First-principles data

At the DFT (PBEsol) level, MgNa2SnTe4 [I-4] shows a lowest zone-center optical phonon frequency (negative if imaginary) of 27.79 cm-1, a mean high-frequency relative permittivity of 6.415 and a directionally averaged long-wavelength refractive index of 2.533.